Calculated properties

* tetragonal titanium vanadium arsenide TiVAs(100) slab (P4/nmm), d_slab = 5.3 Å: PBEsol+DMFT Sommerfeld coefficient γ 10.620 mJ/(mol K²)
* TiMnSb (P4/nmm): PBEsol+DMFT Sommerfeld coefficient γ 5.190 mJ/(mol K²)
* TiCo8 (I4/mmm), -0.8% uniaxial strain along [001]: PBEsol+DMFT Sommerfeld coefficient γ 98.82 mJ/(mol K²)
* NaRhAs (P213): PBEsol+DMFT Sommerfeld coefficient γ 5.436 mJ/(mol K²)
* tetragonal Sc-Rh-Ga-Al compound ScRhGaAl₄ (P4/mmm): PBEsol+DMFT Sommerfeld coefficient γ 4.697 mJ/(mol K²)
* tetragonal Cr-Mo-Ni compound CrMoNi₈ (P4/m): PBEsol+DMFT Sommerfeld coefficient γ 48.19 mJ/(mol K²)
* monoclinic tantalum niobium arsenide TaNb₃As₄ (C2): PBEsol+DMFT Sommerfeld coefficient γ 0.824 mJ/(mol K²)
* tetragonal titanium molybdenum carbide Ti₄MoC₄ (I4/m): PBEsol+DMFT Sommerfeld coefficient γ 10.197 mJ/(mol K²)